With r²SCAN, we obtain for Y2Zr8O19 (P-4m2, No. 115) (remark: has imaginary modes; without LO-TO splitting) a top zone-centre optical mode of 695 cm⁻¹.
With r²SCAN, we obtain for La2TiPdAs2O2 (P-4m2, No. 115) a band gap E_g neglecting spin-orbit coupling (r2SCAN) of 0.28 eV.
With PET-MAD-S 1.6 (machine-learned potential), we obtain for MgCd3Te2S2 (Fmm2, No. 42) a ΔE_f of -0.84 eV/atom.
Calculations on Zr3TaN2 (Cmcm, No. 63) with r²SCAN yield an unscreened Drude ħω_p of 4.15 eV, a minimum unscreened plasma energy over polarizations of 3.31 eV, a lowest plasmon energy ħω_pl of 17.86 eV, a solar energy absorption of an opaque layer of 47 %, a T_lum (film thickness 10 nm) of 27 % and an energy width ΔE of the hyperbolic window of 0.00 eV.
Calculations on Zn2PtO4 (Imma) (temperature: 300) with Boltzmann equation in the hybrid HSE06 yield a direction-averaged lattice thermal conductivity κ_lat at room temperature from the HSE06 phonon BTE of 19.72 W/(m·K), a min. principal κ_L (300 K, BTE, HSE06) of 14.18 W/(m·K), a max-to-min anisotropy ratio of the phonon thermal conductivity at room temperature from HSE06 BTE calculations of 1.97, an average phonon linewidth-to-frequency ratio at room temperature from the Boltzmann transport equation with HSE06 of 1.48 % and a κ_C/(κ_P + κ_C) at room temperature (phonon BTE, HSE06) of 1.70 %.
With r²SCAN+D3, we obtain for a-As32Ga15Se53 (remark: a learned potential made the glass) a per-atom formation energy of -0.215 eV/atom.
With PET-OMat-S (machine-learned potential), we obtain for Ti4RhCu (P4/mmm, No. 123) a bulk modulus K of 136 GPa.
Calculations on Pb(001) on WC-ended W2C(110) (ζ-Fe2N structure) with r²SCAN+rVV10 yield a work of interfacial separation per unit area of 1.93 J/m2, a wetting angle of 0 ° and an equilibrium interfacial distance d_0 of 1.78 Å.
With strained cells' stresses (r²SCAN), we obtain for CdGeAsP (I2_12_12_1, No. 24) a longitudinal modulus M passed to AMSET of 114 GPa.
Calculations on LaZrCo2Ge2 (P-3m1, No. 164) with HSE yield a DOS within ~0.2 eV of E_F of 0.412 states/eV per atom.
Calculations on a Be substitutional on B in NaPbB5O9 (P2_1/c, No. 14) (site 4e at 0.33 0.11 0.73) with HSE yield a donor level (+/0) above E_v of 0.64 eV, a donor level (+/0) below E_c of 5.30 eV, an acceptor level (0/-) above E_v of 0.97 eV and an acceptor level (0/-) below E_c of 4.98 eV.
Calculations on amorphous Si56Ge25Zn12Ti7 oxide with r²SCAN+rVV10 (remark: a learned potential made the glass; this method failed its lab check; its conductivities tend to be low) yield a harmonic (Allen-Feldman) thermal conductivity at 600 K of 0.773 W/(m·K).
With r²SCAN with HSE06 band edges, we obtain for a Cu vacancy defect in stannite Cu2BeSnS4 (in the growth that favours it most) a charge-state 0 formation energy (E_F at the VB maximum) of 0.98 eV and a charge-state -1 formation energy (E_F at the VB maximum) of 1.06 eV.
With r²SCAN+rVV10, we obtain for Cs6Au2OCl2 (C2/m, No. 12) a distance to the convex hull of 87 meV per atom, an E_coh of 2.84 eV/atom, a volumetric mass density of 4.50 g/cc and a formation energy with SOC of -1.198 eV/atom.
With r²SCAN, we obtain for NbVPt2 (P4/mmm) a bulk modulus K of 256 GPa.
With HSE06+SOC, we obtain for electrons in GeRuS (Pmn21) a largest ratio of power factor to scattering time at room temperature with a thermopower of at least 100 μV/K in magnitude of 7.6 ×10¹⁰ W/(m K² s).
With r²SCAN+U, we obtain for MnCrGeO6 (P4_2nm, No. 102) a Ge 4p orbital occupancy per atom of 0.9, an occupied Ge 4p band center relative to the valence band maximum of -5.35 eV, an O 2p orbital occupancy per atom of 4.9 and an occupied O 2p band center relative to the valence band maximum of -3.33 eV.
With r²SCAN+SOC, we obtain for mobile holes (h⁺) in SrYCuTe3 (Cmcm, No. 63) (remark: The undoped crystal's own electrons and holes change the coefficient by 10 μV/K or more up to 10¹⁹ per cm³ at 900 K, and the second set's often at heavier doping and lower temperature too. Those values hang on the gap, and on giving electrons and holes the same relaxation time. r2SCAN usually makes a gap too narrow. HSE06 gives these bands a gap of 0.97 eV) a thermopower at room temperature for a doping level of 1e+18 cm⁻³ of 391 μV/K, a thermopower at room temperature for a doping level of 1e+19 cm⁻³ of 207 μV/K, a thermopower at room temperature for a doping level of 1e+20 cm⁻³ of 92 μV/K and a thermopower at room temperature for a doping level of 1e+21 cm⁻³ of 24 μV/K.
With HSE, we obtain for N on O's site in ZrSiO4 (I41/amd) (remark: N_O(+5) can rearrange into a lower defect; N_O(+5) may not be converged; the host may rearrange around N_O(+5)) a total magnetization for charge state q = +5 of 0 μ_B.
With r²SCAN, we obtain for Y5Zn2Al (I4/mcm, No. 140) a volume dependence of the magnetic moment, ∂ln m/∂ln V of 0.32 and a K of 54.8 GPa.
Calculations on CeAg3F7 (Cm, No. 8) with r²SCAN yield a calculated smallest valence-to-conduction band separation at the same k-point of 0.92 eV.
With r²SCAN+D3(BJ), we obtain for NbWMoSe6 (Cm, No. 8) (-1% biaxial strain in the (010) plane) a DOS within ~0.2 eV of E_F of 0.393 states/eV per atom, a strain energy of 1.618 meV per atom and a mean in-plane stress σ_∥ (positive = tensile) of -1.274 GPa.
With r²SCAN, we obtain for Ni8Ga (I4/mmm, No. 139) a magnetic moment at the Ga site of -0.03 μ_B.
With r²SCAN+rVV10, we obtain for Sn4BiSb (Pmmm, No. 47) a σ_abs/V for a small spherical nanoparticle in water at λ = 400–700 nm of 5.2 μm²/μm³ and a σ_abs/V for a small spherical nanoparticle in water at λ = 700–1350 nm of 1.4 μm²/μm³.
With HSE, we obtain for SrCeF6 (Fm-3m, No. 225) a calculated smallest valence-to-conduction band separation at the same k-point of 5.58 eV, a calculated energy gap including spin-orbit interaction of 5.41 eV and a calculated E_g^dir (with SOC) of 5.41 eV.
With r²SCAN, we obtain for HoMo2SbO9 (C2/c, No. 15) a d_NN(Mo–O) of 1.73 Å, a d_NN(Sb–O) of 1.99 Å and a d_NN(Ho–O) of 2.29 Å.
Calculations on Li3RhO4 (Cmmm) with AM05+SOC (remark: not the ground state) yield a calculated band gap of 0.00 eV.
With r²SCAN+rVV10, we obtain for C10H16CaCuO10 (P-1) a splitting between the top valence band and the next same-spin band of 0.00 eV and a separation of the valence-band edges of the two spin channels of 0.65 eV.
Calculations on Cs2PbBr6 (Fm-3m) with r²SCAN+rVV10 yield a Cs-site V_zz of 0.00 ×10²¹ V/m², a Pb-site V_zz of 0.00 ×10²¹ V/m², a Br-site V_zz of 38.3 ×10²¹ V/m², a bromine electric field gradient (EFG) asymmetry parameter of 0.00, an abs(C_Q) for Br of 286 MHz and a Br NQR frequency ν_NQR (highest line) of 143 MHz.
Calculations on RuH2Cl6 (C2/c) with r²SCAN+rVV10 yield an effective mass m_n* for electrons 2° away from the c axis of 3.6 m₀, an effective electron mass in the b direction of 32 m₀ and an electron effective mass at 2° from the normal to the bc plane of 41 m₀.
With r²SCAN, we obtain for Pd2Au (I4/mmm, No. 139) an energy width ΔE of the hyperbolic window of 0.00 eV and a mean ε2 over 800–2500 nm (interband only, no Drude term) of 43.
With r²SCAN+U, we obtain for Sr2FeScO5 (Cmc2_1, No. 36) a stiffness coefficient c44 of 64.5 GPa, a stiffness coefficient c55 of 56.2 GPa and a stiffness coefficient c66 of 73.4 GPa.